Simulation summary

Task: estimate the r2SCAN result for LaSc2S4 (Cmcm, #63).
Answer: absolute value of the nuclear quadrupole coupling constant of scandium 4.63 MHz and highest ν_NQR(Sc) 0.989 MHz

Q: What does r2SCAN give for ZrV4Mo5 (P4/mmm, #123)?
A: The Zr 4d contribution to N(EF) in states per eV per Zr atom is 0.67, the V 3d contribution to N(EF) in states per eV per V atom is 0.72 and the Mo 4d contribution to N(EF) in states per eV per Mo atom is 0.71.

Q: What does DD-RSH-CAM give for a substitutional Si impurity at the Al site in GaAlP2 (P-4m2, #115)?
A: The ε(+1/0) − Ev is 2.33 eV and the Ec − ε(+1/0) is 0.07 eV.

Q: What does r2SCAN+rVV10 give for LiMgGa2Br5 (Cmc21)?
A: The electron effective mass parallel to the layers is 0.50 m_e, the DOS effective mass md* of the conduction band is 1.3 m_e, the effective density of states for electrons at room temperature is 3.7e+19 per cm³, the energy of the next conduction band above the lowest one is 0.55 eV, the mh is 0.98 m_e and the hole eff. mass (in-plane) is 0.77 m_e.

Q: What does r2SCAN give for V6GeSb (Pm-3, #200)?
A: The elastic shear modulus is 78.8 GPa, the Young's modulus E is 208 GPa, the lateral contraction ratio ν is 0.32, the density is 7.39 g/cc, the modulus of hydrostatic compression is 192 GPa and the universal anisotropic index is 0.29.

Task: estimate the r2SCAN result for In substituting for Cu in chalcostibite CuSbS2 (Pnma) (1 in 8).
Answer: substitution energy E_sub 1.3 eV

Q: What does r2SCAN give for Y2Ni16Al (R3m, #160)?
A: The dNN(Ni–Al) is 2.30 Å, the nearest-neighbour spacing d(Ni–Ni) is 2.35 Å and the dNN(Y–Ni) is 2.88 Å.

Q: What does r2SCAN give for MnNi6Pt5 (Cmmm, #65)?
A: The net magnetization is 0.9 μ_B/atom.

Task: estimate the PBEsol result for K2TeBr4I2 (C2/m, #12).
Answer: compression modulus 11 GPa

Q: What does r2SCAN give for niobium dinitride (Cmce, #64)?
A: The density is 7.42 g/cc, the energy of cohesion is 5.90 eV/atom and the total DOS at the Fermi energy is 0.149 per eV per atom.

Task: estimate the r2SCAN result for ZrSi2N4 (Pbca).
Answer: calculated bandgap 2.8 eV

Q: What does LAK give for VMoP2 (P-3m1)?
A: The ΔEf is -0.7 eV/atom.

Q: What does PBEsol give for Eu2FeH6 (Fm-3m, #225) (biaxial ε∥ = -0.5%, (001) plane)?
A: The min. optical phonon freq. at Γ (imag. as negative) is 109.2 cm^-1.

Task: estimate the PBEsol+DMFT result for VSn2PtSe8 (P3m1, #156).
Answer: largest screened d-shell local moment in the paramagnetic phase 1.647 Bohr magnetons, largest unscreened (instantaneous) d-shell local moment 2.249 Bohr magnetons and mass enhancement factor 2.761

Q: What does PET-OMAD-S+D3(BJ) (machine-learned potential) give for InGa5Te3Se3 (Cm, #8) (+2% strain applied along the [010] axis) (remark: without LO-TO splitting)?
A: The highest optical phonon frequency at Γ is 287 cm^-1.

Task: estimate the Meep, on r2SCAN result for Ca3Gd2Bi3 (P63/mcm).
Answer: wire-grid PER at 365 nm 28.7 dB and wire-grid transmittance T at λ = 365 nm 65 %

Task: estimate the HSE06 result for Bi4O4Se3 (Amm2).
Answer: ΔEf -0.8 eV/atom

Q: What does r2SCAN give for ScTiP (P4/nmm, #129) (remark: the magnetic order is undecided)?
A: The maximum atomic magnetic moment μ_max is 0.15 Bohr magnetons, the spontaneous magnetization is 0.10 T, the absolute value of the spin polarization at EF is 12 % and the energy of the lowest non-ferromagnetic order relative to the ferromagnetic state is 4 meV per magnetic atom.

Task: estimate the BEEF-vdW result for a neutral Cu vacancy (6-fold site) in LaCu7O12 (Im-3, #204) (40-atom cell, μi = μi(pure element)) (remark: doubtful: it includes the strain energy of another functional's geometry).
Answer: E_form 3.5 eV

Task: estimate the r2SCAN result for Ca2LaNi8Pt (R-3m).
Answer: calcium electric field gradient (Vzz) 0.88 ×10²¹ V/m², Ca quadrupolar asymmetry parameter ηQ 0.00, absolute value of the nuclear quadrupole coupling constant of calcium 0.864 MHz, highest ν_NQR(Ca) 0.185 MHz, lanthanum electric field gradient (Vzz) 9.11 ×10²¹ V/m² and La quadrupolar asymmetry parameter ηQ 0.00

Q: What does r2SCAN give for Y3Pt2 (P4/mbm)?
A: The CIE 1976 lightness is 78, the redness (a*) is 1, the CIELAB b* is 9 and the metric chroma C*ab is 9.

Q: What does r2SCAN with HSE06 band edges give for a substitutional Si impurity at the B site in Sr3B6O11F2 (P21, #4) (lattice site 2a (0.1 0.86 0.94), growth environment most favourable for its incorporation)?
A: The defect formation energy at the valence band maximum (q = +1) is -3.23 eV, the defect formation energy at the valence band maximum (q = 0) is 2.54 eV and the defect formation energy at the valence band maximum (q = -1) is 6.94 eV.

Q: What does r2SCAN give for Sc3Co2Ni (P4/mmm, #123)?
A: The reflectance trough wavelength is 560 nm and the R at the reflectance dip is 41 %.

Task: estimate the r2SCAN result for ZnIn5Ga (C2/c, #15).
Answer: bare plasma frequency ωpl 6.96 eV, vF,rms 10.3 ×10⁵ m/s, ρ·λ 11.3 ×10⁻¹⁶ Ω m², minimum plasma frequency 6.43 eV, highest plasma frequency ωp in any direction 7.61 eV and product of resistivity and electron mean free path along the most favourable axis 9.91 ×10⁻¹⁶ Ω m²